DFT results

TiZrCrRu (space group P4mm) | OFR2 | conventional cell volume 62.54 Å³ | number of atoms in the cell 4
RhPtCu2 (space group R3m) | DFT (PBEsol) | conventional cell volume (hexagonal axes, Z = 3) 156.8 Å³ | volume per atom 13.06 Å³